{"formula": "β-trisilicon tetranitride", "case": "(Al_Si + Si_N) complex", "xc": "HSE06", "remark": "shallow levels aren't counted", "q_min (most negative stable charge) [e]": -2}
{"formula": "monoclinic HfO2", "sg": "P21/c", "case": "S on O's site next to interstitial F", "xc": "HSE06", "remark": "S_O–F_i can rearrange into a lower defect; shallow levels aren't counted", "q_min (most negative stable charge) [e]": -1}